When ZnNiH3 [Pm-3m] is calculated with PET-OMat-S (machine-learned potential), the min. optical phonon freq. at Γ (imag. as negative) is 84.31 1/cm.
When Sr5Mg2In [Pbam] is calculated with r²SCAN, the V/N is 40 A^3/atom.
When Ca3Mg7Rh4 [C2/m] is calculated with r²SCAN, the ωp is 3.39 eV, the rms electron group velocity at EF is 5.17 ×10⁵ m/s, the product of resistivity and mean free path is 23.5 ×10⁻¹⁶ Ω m², the ħω_p,min is 3.32 eV, the maximum plasma frequency is 3.49 eV and the ρ × λ (best axis) is 22.2 ×10⁻¹⁶ Ω m².
We ran r²SCAN on ScMgZr2 [P4/mmm] and found that its formation energy per atom is 0.1 eV per atom.
We ran r²SCAN on the N 1s core level of V8N [P42/mnm] (reference: TiN, in space group 225) and found that its Fermi-level-referenced binding energy (BE) is 397.21 eV, its chemical shift of the core level is 0.04 eV, its core-level binding energy shift due to initial-state effects is -0.07 eV and its BE shift due to core-hole screening is 0.12 eV.
We ran r2SCAN, against HSE06's band edges on a gallium-for-silicon substitution in sillenite-type bismuth silicon oxide and found that its depth of the donor charge transition level from the CBM is 3.35 eV, its acceptor CTL w.r.t. VBM is 0.42 eV and its energy separation between the deepest defect level and the nearest band edge is 0.42 eV.
We ran HSE06 + SOC on 6R-calcium disilicide and found that its Seebeck coefficient S (undoped, DOS scattering, 600 K) is -14 μV K⁻¹ and its Seebeck coefficient S (undoped, DOS scattering, 900 K) is -11 μV K⁻¹.
When non-crystalline Ge35Si13Sb11Se29.5Te11.5 is calculated with a learned potential, the mass density is 4.574 g/cm³, the atomic density is 34.246 atoms/nm³ and the average coordination number is 3.141.
When C on O's site in Mg3(BO3)2 [Pnnm] (site 4g at 0.25 0.68 0, in the growth that favours it most) is calculated with r2SCAN with HSE06 band edges (remark: further charges may be stable), the formation energy at the VBM for charge state +4 is -3.99 eV, the formation energy at the VBM for charge state +3 is -1.92 eV, the formation energy at the VBM for charge state +1 is 2.31 eV, the formation energy at the VBM for charge state 0 is 4.53 eV and the formation energy at the VBM for charge state -1 is 7.59 eV.
When a sulfur vacancy in Cu2MgSiS4 [Pmn21] (Wyck. 2a, frac. coords. 0 0.36 0.89, most defect-favoring growth limit) is calculated with r2SCAN with HSE06 band edges (remark: further charges may be stable), the formation energy at the VBM for charge state +2 is 1.42 eV, the formation energy at the VBM for charge state +1 is 2.27 eV, the formation energy at the VBM for charge state 0 is 2.41 eV, the formation energy at the VBM for charge state -1 is 4.66 eV and the formation energy at the VBM for charge state -2 is 7.36 eV.
We ran r2SCAN+U shifted to the HSE06 gap on Tl3Ni2PaO6 [C2/m] and found that its refractive index (589 nm, nearly ⊥ ab plane) is 2.99, its refractive index n at 4° from [100] (λ = 589 nm) is 3.91 and its refractive index along the b axis at 589 nm is 4.01.
When MgNiO2 [P4/mmm] is calculated with r2SCAN+U, the mean atoms-in-molecules (AIM) basin volume for Mg is 4.4 Å³, the mean atoms-in-molecules (AIM) basin volume for Ni is 8.5 Å³ and the mean atoms-in-molecules (AIM) basin volume for O is 11.9 Å³.
When holes in Lu2TiO5 [Cmcm] is calculated with r2SCAN + SOC, the S at carrier concentration 1e+18 cm⁻³ and T = 600 K is 719 μV K⁻¹, the S at carrier concentration 1e+19 cm⁻³ and T = 600 K is 521 μV K⁻¹, the S at carrier concentration 1e+20 cm⁻³ and T = 600 K is 324 μV K⁻¹ and the S at carrier concentration 1e+21 cm⁻³ and T = 600 K is 136 μV K⁻¹.
We ran r²SCAN on an excess electron self-trapped as a small polaron in Ga8As7P [F-43m] (remark: no self-trapped carrier was found) and found that its polaron stabilization energy is 0.00 eV.
When Cr on Mg's site in Li4Ca2MgSi2N6 [C2/m] is calculated with r2SCAN with HSE06 band edges (remark: further charges may be stable), the number of unpaired electrons per defect of charge +3 is 1, the number of unpaired electrons per defect of charge +2 is 2, the number of unpaired electrons per defect of charge +1 is 3 and the number of unpaired electrons per defect of charge 0 is 4.
We ran r2SCAN+rVV10 on PdC10N2H10Cl6 [P-1] and found that its occupation n_2p per N atom is 3.1, its nitrogen 2p band centre (filled states only, valence band top at zero) is -6.98 eV, its occupation n_1s per H atom is 0.6, its hydrogen 1s band centre (filled states only, valence band top at zero) is -6.81 eV, its occupation n_4d per Pd atom is 8.8 and its palladium 4d band centre (filled states only, valence band top at zero) is -1.36 eV.
When LaRhN [P42/mmc] is calculated with r²SCAN, the occupation n_2p per N atom is 3.9 and the centroid of the occupied N 2p PDOS (EF = 0) is -4.67 eV.
We ran r²SCAN on CaHfTeO6 [P-31c] and found that its electric field gradient (EFG) Vzz at calcium nuclei is -0.063 ×10²¹ V/m², its electric field gradient asymmetry η at the calcium nucleus is 0.00, its magnitude of e²qQ/h at the Ca site is 0.062 MHz, its highest nuclear quadrupole resonance frequency of calcium is 0.013 MHz, its electric field gradient (EFG) Vzz at hafnium nuclei is 21.9 ×10²¹ V/m² and its electric field gradient asymmetry η at the hafnium nucleus is 0.00.
When interstitial hydrogen in ScInO3 [R-3] (optimal growth conditions for forming the defect) is calculated with r2SCAN with HSE06 band edges, the formation energy (EF = Eg/2) is 0.57 eV.
When TiMn4Al [F-43m] (-4.5% biaxial strain in the (111) plane) is calculated with PBEsol, the DOS within ~0.2 eV of EF is 1.118 states/eV per atom, the E_strain is 63.40 meV per atom and the average in-plane stress (tensile positive) is -19.69 GPa.
We ran HSE06 on GaBPAs [R3m] ((0001) in-plane biaxial strain of +1.2%) and found that its theoretical electronic band gap is 1.5 eV.
When BaSrCaMg [P4mm] is calculated with r²SCAN, the occupation n_5p per Ba atom is 6.0 and the centroid of the occupied Ba 5p PDOS (EF = 0) is -14.38 eV.
We ran r²SCAN on HfCrGe [I4/mmm] and found that its formation energy per atom is -0.5 eV per atom.
We ran HSE06 + SOC on holes in Ba2TeSe3 [Immm] and found that its S at carrier concentration 1e+18 cm⁻³ and T = 600 K is -2 μV K⁻¹, its S at carrier concentration 1e+20 cm⁻³ and T = 600 K is -4 μV K⁻¹ and its S at carrier concentration 1e+21 cm⁻³ and T = 600 K is -32 μV K⁻¹.
We ran r²SCAN on Sr3PBr3 [Pm-3m] and found that its min. optical phonon freq. at Γ (imag. as negative) is 32.58 1/cm, its one-third of the trace of the high-frequency dielectric tensor is 4.162, its directionally averaged long-wavelength refractive index is 2.040 and its linear birefringence (e-ray index minus o-ray index) is 0.000.
When YFeScCrN4 [P21212] is calculated with r²SCAN, the ρ is 5.59 g/cm³, the energy above the lowest-energy combination of other phases is 121 meV per atom and the atomisation energy per atom is 5.61 eV per atom.
We ran r²SCAN on Hf4AuInC2 [P-6m2] and found that its real part of the dielectric function at 633 nm is 1.6 and its imaginary part of the dielectric constant at a wavelength of 633 nm is 14.
We ran HSE06 on RbBa2CrCl8 [P-1] and found that its theoretical electronic band gap is 3.5 eV.
When Hf2TaPtS8 [P3m1] is calculated with rVV10, the V/N is 21 A^3/atom.
We ran DD-RSH-CAM on interstitial hydrogen in GeAsSe [Pnna] and found that its E(−/+) - E_VBM is 1.88 eV and its E_CBM - E(−/+) is 0.68 eV.
When CrMnFeAl [R3m] is calculated with r²SCAN, the Weiss constant θ is -1900 K.
We ran r²SCAN on Ca3RhN3 [Cmcm] and found that its density of states at the Fermi level is 0.39 per eV per atom.